Task: estimate the r2SCAN result for Ta₄Ga₂N in Pbam.
Answer: unscreened Drude plasma energy 3.49 eV, lowest unscreened intraband plasma energy over electric-field directions 2.38 eV, lowest-energy plasmon 20.46 eV, percentage of solar radiation absorbed by an opaque slab 46 %, visible light transmission (VLT) through a 10 nm film 22 % and hyperbolic bandwidth 0.00 eV

Q: What does r2SCAN give for HfAu6Al in C2/m?
A: The unscreened Drude plasma energy is 4.03 eV, the lowest unscreened intraband plasma energy over electric-field directions is 3.17 eV, the plasmonic FOM (−Re ε/Im ε) at 633 nm is 0.35, the percentage of solar radiation absorbed by an opaque slab is 37 %, the visible light transmission (VLT) through a 10 nm film is 20 % and the hyperbolic bandwidth is 0.00 eV.

Q: What does r2SCAN give for Zr6C4As in Cmcm?
A: The unscreened Drude plasma energy is 2.54 eV, the lowest unscreened intraband plasma energy over electric-field directions is 1.53 eV, the lowest-energy plasmon is 19.09 eV, the percentage of solar radiation absorbed by an opaque slab is 51 %, the visible light transmission (VLT) through a 10 nm film is 30 % and the hyperbolic bandwidth is 0.00 eV.

Task: estimate the r2SCAN result for Pt5Cu7 in C222.
Answer: unscreened Drude plasma energy 4.60 eV, lowest unscreened intraband plasma energy over electric-field directions 3.66 eV, plasmonic FOM (−Re ε/Im ε) at 633 nm 0.64, percentage of solar radiation absorbed by an opaque slab 30 %, visible light transmission (VLT) through a 10 nm film 22 % and hyperbolic bandwidth 0.00 eV

Task: estimate the r2SCAN result for ZrTi₃As₂ in I4mm.
Answer: unscreened Drude plasma energy 3.51 eV, lowest unscreened intraband plasma energy over electric-field directions 2.09 eV, lowest-energy plasmon 18.98 eV, plasmonic FOM (−Re ε/Im ε) at 633 nm 0.11, percentage of solar radiation absorbed by an opaque slab 44 % and visible light transmission (VLT) through a 10 nm film 28 %

Q: What does r2SCAN give for Mg₄RhZn in I4/mcm?
A: The unscreened Drude plasma energy is 6.16 eV, the lowest unscreened intraband plasma energy over electric-field directions is 5.47 eV, the lowest-energy plasmon is 11.12 eV, the plasmonic FOM (−Re ε/Im ε) at 633 nm is 0.74, the percentage of solar radiation absorbed by an opaque slab is 29 % and the visible light transmission (VLT) through a 10 nm film is 30 %.

Task: estimate the r2SCAN result for NdFe2Ge2 in I4/mmm.
Answer: unscreened Drude plasma energy 3.89 eV, lowest unscreened intraband plasma energy over electric-field directions 3.70 eV, lowest-energy plasmon 15.93 eV, percentage of solar radiation absorbed by an opaque slab 48 %, visible light transmission (VLT) through a 10 nm film 33 % and hyperbolic bandwidth 0.00 eV

Q: What does r2SCAN give for Hf₃CuAl₃Si₂ in P-62m?
A: The unscreened Drude plasma energy is 1.82 eV, the lowest-energy plasmon is 17.99 eV, the percentage of solar radiation absorbed by an opaque slab is 43 %, the visible light transmission (VLT) through a 10 nm film is 19 %, the hyperbolic bandwidth is 0.00 eV and the average imaginary part of the interband relative permittivity (800–2500 nm) is 45.

Task: estimate the r2SCAN result for Y₃Mg₃AgAl₂ in P-62m.
Answer: unscreened Drude plasma energy 2.99 eV, lowest unscreened intraband plasma energy over electric-field directions 1.92 eV, lowest-energy plasmon 12.08 eV, plasmonic FOM (−Re ε/Im ε) at 633 nm 0.38, percentage of solar radiation absorbed by an opaque slab 38 % and visible light transmission (VLT) through a 10 nm film 25 %

Task: estimate the r2SCAN result for La₂CoCu in P4/mmm.
Answer: unscreened Drude plasma energy 3.89 eV, lowest unscreened intraband plasma energy over electric-field directions 3.59 eV, lowest-energy plasmon 11.06 eV, percentage of solar radiation absorbed by an opaque slab 44 %, visible light transmission (VLT) through a 10 nm film 22 % and hyperbolic bandwidth 0.00 eV

Task: estimate the r2SCAN result for CaZnGa in P6₃/mmc.
Answer: unscreened Drude plasma energy 5.64 eV, lowest unscreened intraband plasma energy over electric-field directions 4.52 eV, lowest-energy plasmon 12.36 eV, plasmonic FOM (−Re ε/Im ε) at 633 nm 0.43, percentage of solar radiation absorbed by an opaque slab 36 % and visible light transmission (VLT) through a 10 nm film 31 %

Q: What does r2SCAN give for Zr₂CuGa₂ in P4/mbm?
A: The unscreened Drude plasma energy is 2.71 eV, the lowest unscreened intraband plasma energy over electric-field directions is 2.30 eV, the lowest-energy plasmon is 14.79 eV, the percentage of solar radiation absorbed by an opaque slab is 46 %, the visible light transmission (VLT) through a 10 nm film is 23 % and the hyperbolic bandwidth is 0.00 eV.

Task: estimate the r2SCAN result for La₃Si₄ in Immm.
Answer: unscreened Drude plasma energy 3.23 eV, lowest unscreened intraband plasma energy over electric-field directions 2.51 eV, lowest-energy plasmon 13.62 eV, percentage of solar radiation absorbed by an opaque slab 48 %, visible light transmission (VLT) through a 10 nm film 32 % and hyperbolic bandwidth 0.00 eV

Q: What does r2SCAN give for Mg₆Rh₅Au in Cmmm?
A: The unscreened Drude plasma energy is 5.37 eV, the lowest unscreened intraband plasma energy over electric-field directions is 4.97 eV, the lowest-energy plasmon is 15.03 eV, the plasmonic FOM (−Re ε/Im ε) at 633 nm is 0.58, the percentage of solar radiation absorbed by an opaque slab is 34 % and the visible light transmission (VLT) through a 10 nm film is 31 %.

Q: What does r2SCAN give for LaPt₃P in P4mm?
A: The unscreened Drude plasma energy is 3.88 eV, the lowest unscreened intraband plasma energy over electric-field directions is 3.74 eV, the lowest-energy plasmon is 13.89 eV, the plasmonic FOM (−Re ε/Im ε) at 633 nm is 0.32, the percentage of solar radiation absorbed by an opaque slab is 42 % and the visible light transmission (VLT) through a 10 nm film is 31 %.

Q: What does r2SCAN give for Sc3Au4Zn in P4/mmm?
A: The unscreened Drude plasma energy is 4.89 eV, the lowest unscreened intraband plasma energy over electric-field directions is 4.29 eV, the lowest-energy plasmon is 11.96 eV, the plasmonic FOM (−Re ε/Im ε) at 633 nm is 0.17, the percentage of solar radiation absorbed by an opaque slab is 39 % and the visible light transmission (VLT) through a 10 nm film is 33 %.

Task: estimate the r2SCAN result for CaMg₂Pt in Pnma.
Answer: unscreened Drude plasma energy 3.87 eV, lowest unscreened intraband plasma energy over electric-field directions 3.44 eV, plasmonic FOM (−Re ε/Im ε) at 633 nm 0.91, percentage of solar radiation absorbed by an opaque slab 32 %, visible light transmission (VLT) through a 10 nm film 37 % and average imaginary part of the interband relative permittivity (800–2500 nm) 37

Q: What does r2SCAN give for La₂Au₄InSi₃ in P-4m2?
A: The unscreened Drude plasma energy is 4.44 eV, the lowest unscreened intraband plasma energy over electric-field directions is 3.41 eV, the lowest-energy plasmon is 12.96 eV, the percentage of solar radiation absorbed by an opaque slab is 45 %, the visible light transmission (VLT) through a 10 nm film is 21 % and the hyperbolic bandwidth is 0.00 eV.

Task: estimate the r2SCAN result for Ti₄CrMn₅ in P4/mmm.
Answer: unscreened Drude plasma energy 4.45 eV, lowest unscreened intraband plasma energy over electric-field directions 4.00 eV, lowest-energy plasmon 16.01 eV, percentage of solar radiation absorbed by an opaque slab 44 %, visible light transmission (VLT) through a 10 nm film 29 % and hyperbolic bandwidth 0.00 eV

Task: estimate the r2SCAN result for Ba3Au8 in Immm.
Answer: unscreened Drude plasma energy 3.34 eV, lowest unscreened intraband plasma energy over electric-field directions 2.45 eV, lowest-energy plasmon 7.17 eV, plasmonic FOM (−Re ε/Im ε) at 633 nm 0.37, percentage of solar radiation absorbed by an opaque slab 48 % and visible light transmission (VLT) through a 10 nm film 44 %

Task: estimate the r2SCAN result for YMg₅Ir₂ in Immm.
Answer: unscreened Drude plasma energy 4.40 eV, lowest unscreened intraband plasma energy over electric-field directions 4.08 eV, lowest-energy plasmon 12.10 eV, plasmonic FOM (−Re ε/Im ε) at 633 nm 0.45, percentage of solar radiation absorbed by an opaque slab 35 % and visible light transmission (VLT) through a 10 nm film 27 %

Q: What does r2SCAN give for Ni4Al3Ge in R3?
A: The unscreened Drude plasma energy is 4.08 eV, the lowest unscreened intraband plasma energy over electric-field directions is 4.02 eV, the lowest-energy plasmon is 19.41 eV, the percentage of solar radiation absorbed by an opaque slab is 47 %, the visible light transmission (VLT) through a 10 nm film is 22 % and the hyperbolic bandwidth is 0.00 eV.

Task: estimate the r2SCAN result for La₆RuIr₂Pd in R3.
Answer: unscreened Drude plasma energy 2.40 eV, lowest unscreened intraband plasma energy over electric-field directions 2.23 eV, lowest-energy plasmon 10.24 eV, percentage of solar radiation absorbed by an opaque slab 47 %, visible light transmission (VLT) through a 10 nm film 25 % and hyperbolic bandwidth 0.00 eV

Task: estimate the r2SCAN result for YbNiGe in Pnma.
Answer: unscreened Drude plasma energy 2.95 eV, lowest unscreened intraband plasma energy over electric-field directions 2.24 eV, lowest-energy plasmon 15.64 eV, percentage of solar radiation absorbed by an opaque slab 45 %, visible light transmission (VLT) through a 10 nm film 32 % and hyperbolic bandwidth 0.00 eV